When Ba2HfTiO6 (space group P4/mmm) is calculated with HSE06 with independent particles, at long wavelengths, the HSE06 independent-particle birefringence in the long-wavelength limit is 0.007 and the static refractive index (HSE06, independent-particle approximation) is 2.10.